{"formula": "ScOBr/In2Se3-oct bilayer", "xc": "HSE06 with r2SCAN's spin-orbit shift", "computed band gap of In2Se3-oct [eV]": 1.50, "computed band gap of ScOBr [eV]": 4.83}
{"formula": "CaPtO3(010) with a rhombohedral MoS2(0001) overlayer", "xc": "r2SCAN+rVV10", "interfacial work of separation [J/m^2]": 0.71, "minimum distance across the interface d_min [Å]": 2.82, "interfacial dipole shift [eV]": 2.83}
{"formula": "LiAsCO", "sg": "Cmcm", "xc": "rVV10", "lowest q = 0 optical phonon frequency ν_opt (minus sign if imaginary) [1/cm]": 72.17}
{"formula": "AsBrHg3S4", "sg": "No. 186", "xc": "r2SCAN meta-GGA", "peak center of the strongest Raman line [1/cm]": 255, "percent of the area under the Raman spectrum due to the strongest band": 44, "Raman scattering efficiency of the most intense mode [×10⁻⁹ per cm per sr]": 2800, "spectrally integrated Raman efficiency (all bands) [×10⁻⁹ per cm per sr]": 6400, "average high-frequency dielectric constant ε∞": 6.56}
{"formula": "KSmP2S6", "sg": "P21", "xc": "r2SCAN meta-GGA", "remark": "signs depend on the cell's orientation", "clamped-ion electro-optic coefficient r12 [pm/V]": 0.30, "clamped-ion electro-optic coefficient r22 [pm/V]": 1.08, "clamped-ion electro-optic coefficient r61 [pm/V]": 0.30, "clamped-ion electro-optic coefficient r41 [pm/V]": -0.16, "clamped-ion electro-optic coefficient r32 [pm/V]": -0.14, "clamped-ion electro-optic coefficient r43 [pm/V]": -0.13}
{"formula": "Cu2SeTe2", "sg": "No. 12", "case": "on the lattice of Ag2Te2Se", "xc": "AM05", "computed bandgap energy [eV]": 0.00}
{"formula": "Ia-3 La2O3(110) on Fm-3m Pd(110)", "xc": "r2SCAN+rVV10", "remark": "an idealized interface; this method failed its lab check", "frozen-ion inverse interfacial capacitance [m²/F]": -0.8, "clamped-ion EOT penalty [Å]": -0.3}
{"formula": "BiCa3Mn4O12", "sg": "No. 6", "xc": "HSE06 hybrid DFT", "maximum absolute site-projected moment within Mn spheres [μB]": 2.90}